DFT results

Task: estimate the r2SCAN result for LaY<sub>2</sub>Ni in Pnma.
Answer: mean atomic volume 28.1 Å3/atom

Q: What does r2SCAN give for the O 1s core level of Ca2TiSiO6 in Fm-3m (reference: IrO2, in space group 136)?
A: The core-level-to-VBM binding energy difference is 528.58 eV, the BE shift is -1.42 eV, the initial-state contribution to the core-level shift is -3.13 eV and the final-state contribution to the core-level shift is 1.70 eV.

Q: What does r²SCAN+rVV10 shifted to the HSE06 gap give for C<sub>9</sub>H<sub>9</sub>BN<sub>6</sub>O<sub>3</sub> in P6<sub>3</sub>/m?
A: The static refractive index n(0) is 1.77, the high-frequency relative permittivity is 3.14, the refractive index at a wavelength of 589 nm is 1.82, the Δn (long-wavelength limit) is 0.439, the birefringence (λ = 589 nm) is 0.494 and the Abbe no. is 21.

Task: estimate the r2SCAN result for MgRuIrO6 in P-31c (at 600 K) (remark: metallic, and in good metals electrons carry most of the heat; the lattice part leaves out scattering by electrons, so may be too high).
Answer: κ<sub>L</sub>,a 8.3 W/(m K), lattice thermal conductivity along the b axis 8.3 W/(m K) and lattice thermal conductivity along the c axis 8.4 W/(m K)

Q: What does G0W0+BSE give for tetragonal KN3 in I4/mcm (-3% uniaxial strain along [100], other dimensions held)?
A: The lowest direct exciton binding energy is 2.943 eV and the n(589 nm) with excitonic effects is 1.613.

Task: estimate the r²SCAN+rVV10 result for Ba<sub>2</sub>Hf<sub>3</sub>S<sub>8</sub> in C2/m.
Answer: slope of E<sub>g</sub> versus pressure -13.9 meV/GPa, calculated band-gap deformation potential dE_g/d ln V 0.75 eV, calculated logarithmic volume derivative of the minimum direct bandgap 1.58 eV and bulk modulus (K) 54.2 GPa

Q: What does r2SCAN give for HfZrCoNi in F-43m?
A: The interband contribution to ε<sub>2</sub> at 0.5 eV is 58, the interband contribution to ε<sub>2</sub> at 0.75 eV is 48, the interband contribution to ε<sub>2</sub> at 1 eV is 26, the interband contribution to ε<sub>2</sub> at 1.25 eV is 20, the interband contribution to ε<sub>2</sub> at 1.5 eV is 18 and the interband contribution to ε<sub>2</sub> at 2 eV is 17.

Task: estimate the r²SCAN+rVV10 result for Pnnm CaBr2(100) on C2/c SrGeO3(10-1).
Answer: W<sub>sep</sub> 0.716 J/m2, shortest nearest-neighbor distance across the interface 2.28 Å and potential step due to the interface dipole 0.964 eV

Task: estimate the HSE06 result for Ra<sub>2</sub>AgF<sub>8</sub> in Immm.
Answer: calculated band gap 2.79 eV

Task: estimate the r²SCAN+rVV10 result for TlGdZnS<sub>3</sub> in Cmcm.
Answer: ΔH<sub>f</sub> -1.40 eV per atom

Task: estimate the HSE06 with spin-orbit coupling result for Ag<sub>2</sub>HgGeSe<sub>4</sub> in I-4.
Answer: calculated band gap 0.71 eV

Q: What does r²SCAN with hybrid band edges give for a-Ti<sub>0.8</sub>Hf<sub>0.2</sub>O<sub>2</sub>/4H-SiC (remark: a learned potential made the glass)?
A: The valence band offset (VBO, barrier for holes from 4H-SiC into Ti<sub>0.8</sub>Hf<sub>0.2</sub>O<sub>2</sub>) is 2.017 eV.